r2SCAN+rVV10 gives Li2Zn2InGa5As8 (Pmm2) a unit cell volume of 382.3 Å³ and a number of formula units Z of 1.

r2SCAN+rVV10 gives Ba2Pd6BiSb (C2/m, monoclinic) a unit cell volume (Z = 2) of 481.2 Å³ and a volume per atom of 24.06 Å³.